Calculated properties

Formula & Symmetry & Functional & Vibrational entropy at 50 K [J/(mol K)] & Vibrational entropy at 100 K [J/(mol K)] & Vibrational entropy at 200 K [J/(mol K)] & Vibrational entropy at 298 K [J/(mol K)] & Vibrational entropy at 600 K [J/(mol K)] & Vibrational entropy at 1000 K [J/(mol K)] \\
\hline
double perovskite OsInCa$_{2}$O$_{6}$ & - & r²SCAN & 11 & 48 & 132 & 204 & 357 & 479 \\
Sn$_{3}$GeO$_{5}$ & P2$_{1}$ & r²SCAN & 33.3 & 85.5 & 173.7 & 241.2 & 380.7 & 491.4 \\